Simulation summary

At the derived from r2SCAN and from the RPA on formation and cohesion (on r2SCAN's orbitals) level, orthorhombic GaAlO3 (Pna21, orthorhombic) shows an absolute difference between the RPA and DFT formation energies of 0.08 eV/atom.